Simulation summary

r2SCAN+rVV10 predicts that tetragonal CsKNa2Se2 (P4mm) has an effective mass of electrons of 0.28 m_e.
MGGAC predicts that monoclinic AlNa2NiO4 (P2/m) (under 6 GPa) (remark: not the ground state) has a largest local magnetic moment (spin contribution) of 0.926 Bohr magnetons.